Calculated properties

With r2SCAN, we obtain for CsNaAu2 in Pnma a volume of the conventional unit cell of 515.4 Å³, a number of formula units Z of 4 and a volume per atom of 32.21 Å³.
With mBEEF, we obtain for LaIrGa3 in I4mm a volume of the conventional unit cell (10 atoms) of 195.2 Å³.
Calculations on AuRhCu2 in P4/mmm with LAK yield a volume of the conventional unit cell (Z = 1) of 58.17 Å³.
With r2SCAN, we obtain for Bi2CdHfO6 in R3 a volume of the conventional unit cell (hexagonal axes, Z = 3) of 441.6 Å³.